First-principles data

Task: estimate the r2SCAN result for CeGdCu2O2Te2 (space group P4mm, No. 99).
Answer: calculated direct band gap 0.67 eV and calculated E_g (with SOC) 0.64 eV

Q: What does HSE06 give for Ca2CuUS5 (space group Cmc21)?
A: The calculated direct band gap is 1.66 eV.

Task: estimate the r²SCAN+U result for PrCoIrO6 (space group P312) (remark: 4f levels left out).
Answer: calculated direct band gap 0.77 eV and calculated E_g (with SOC) 0.56 eV

Task: estimate the HSE06 result for CuCdF5 (space group P-1).
Answer: calculated direct band gap 3.06 eV

Q: What does HSE06 give for CdZn3Te4 (space group P-43m, No. 215)?
A: The calculated direct band gap is 1.91 eV, the ρ_calc is 5.56 g/cc and the energy relative to competing phases is 10 meV atom⁻¹.

In the lab, ZrO2 (P42/nmc) shows a band gap of 5.8 eV (tetragonal). In the lab, ZrO2 (tetragonal, P42/nmc) shows a smallest direct gap of 5.87 eV (film, nanostructure, 5 nm layers in Al2O3 nanolaminate, Al2O3 absorption subtracted, optical transmission and reflection).
Q: What does HSE06 give for ZrO2 (space group P42/nmc)?
A: The calculated direct band gap is 5.80 eV and the calculated E_g (with SOC) is 5.71 eV.

As measured, Al2Se3 (Cc) has a band gap of 3.1 eV (α, monoclinic).
Task: estimate the r2SCAN result for Al2Se3 (space group Cc).
Answer: calculated direct band gap 2.54 eV

Task: estimate the HSE06 result for MnTiF6 (space group R-3, No. 148).
Answer: calculated direct band gap 3.94 eV

Q: What does HSE06 give for Si2H6Se (space group P43212, No. 96)?
A: The calculated direct band gap is 4.82 eV and the calculated E_g (with SOC) is 4.81 eV.

Task: estimate the HSE06 result for Zn2ZrO4 (space group P4322, No. 95).
Answer: calculated direct band gap 4.67 eV, calculated E_g (with SOC) 4.66 eV, ρ_calc 5.72 g/cc and energy relative to competing phases 85 meV atom⁻¹

As measured, As2Te3 (monoclinic, C2/m) has a band gap of 1.0 eV (0 K).
Task: estimate the HSE06 result for β-As2Te3 (space group R-3m, No. 166).
Answer: calculated direct band gap 0.57 eV

Q: What does GW (G0W0@HSE06) give for Bi2O2Te (space group I4/mmm, No. 139)?
A: The calculated direct band gap is 1.79 eV, the quasiparticle weight at the valence band maximum is 0.78 and the quasiparticle weight at the conduction band minimum is 0.81.

Q: What does HSEsol give for double perovskite Ba2ZnUO6?
A: The calculated direct band gap is 3.70 eV, the calculated E_g (with SOC) is 3.34 eV, the ρ_calc is 7.81 g/cc and the energy relative to competing phases is 18 meV atom⁻¹.

Q: What does HSE06 give for NaGaTeO5 (space group C2/c, No. 15)?
A: The calculated direct band gap is 3.70 eV, the calculated E_g (with SOC) is 3.71 eV and the calculated E_g^dir (with SOC) is 3.71 eV.

Q: What does HSE06 give for DyAsO4 (space group I41/amd) (remark: 4f levels left out)?
A: The calculated direct band gap is 6.08 eV and the calculated E_g (with SOC) is 6.07 eV.

Q: What does HSE06 give for Li6MgSe4 (space group P-42m, No. 111)?
A: The calculated direct band gap is 3.81 eV and the calculated E_g (with SOC) is 3.71 eV.

Task: estimate the r²SCAN+rVV10 result for LiAuI3 (space group P-1).
Answer: calculated direct band gap 0.99 eV and calculated E_g (with SOC) 0.89 eV

Task: estimate the HSE06 result for SrPt3O6 (space group Immm, No. 71).
Answer: calculated direct band gap 0.76 eV

Q: What does HSE06 give for KBrCl3 (space group P1, No. 1)?
A: The calculated direct band gap is 3.63 eV and the calculated E_g (with SOC) is 3.53 eV.

Q: What does HSE06 give for Al2SiTe (space group I-42d, No. 122)?
A: The calculated direct band gap is 1.59 eV.

Task: estimate the r²SCAN+rVV10 result for Na3CeSb2Te6 (space group C2/m).
Answer: calculated direct band gap 1.02 eV

Q: What does HSE06 give for HfO(OH)2 (space group P21/c, No. 14)?
A: The calculated direct band gap is 6.69 eV and the calculated E_g (with SOC) is 6.63 eV.

Task: estimate the B3LYP result for Ir2WO6 (space group P42/mnm, No. 136).
Answer: calculated direct band gap 1.08 eV, ρ_calc 10.91 g/cc and energy relative to competing phases 70 meV atom⁻¹

Task: estimate the r²SCAN+U result for BaV6O16 (space group Cm, No. 8).
Answer: calculated direct band gap 2.57 eV